compound  space group  case  theory  result
SrGeP  P4/nmm  -  DFT-PBEsol  density 4.193 g/cm³; mean distance to the nearest neighbour 2.500 Å; lattice constant a 4.249 Å; lattice constant c 8.391 Å; mean distance from the Ge site to its first shell of neighbours 2.248 Å
AgMgO₂(010) slab  Cmmm  O termination above 2 Ag  DFT (r2SCAN)  work function 6.0 eV
La₄MgSn₁₂  Im3̄m  -  DFT (r2SCAN)  elastic constant (C11) 79.8 GPa; elastic constant (C12) 46.6 GPa; elastic constant (C44) 24.2 GPa
PtIrSe₄  P2/m  -  r2SCAN+rVV10  elastic constant (C44) 56.1 GPa; elastic constant (C55) 25.2 GPa; elastic constant (C66) 27.6 GPa; elastic constant (C15) 0.9 GPa; elastic constant (C25) -9.1 GPa; elastic constant (C35) 10.7 GPa